DFT (r2SCAN) run on Al2Se4Zn (space group Fd-3m) finished: electronic permittivity = 7.05, ionic permittivity = 4.91, refractive index = 2.66, birefringence = 0.000, reflectance below the gap = 0.205, electronic polarisability = 23.7 Å³ per formula unit
DFT (r2SCAN) run on AlCoLa3S7 (space group P63) finished: thermal pressure at 300 K (a) = 1.9 MPa/K, thermal pressure at 300 K (b) = 1.9 MPa/K, thermal pressure at 300 K (c) = 1.4 MPa/K